Crystal & Space group & Method & Result \\
\hline
LiBa2LaPb2 & P-4m2 & DFT (PBE) & net spin moment 0.00 μB per atom \\
Mn2NiSb & No. 129 & r2SCAN+rVV10 & atomic volume 14.6 Å³/atom \\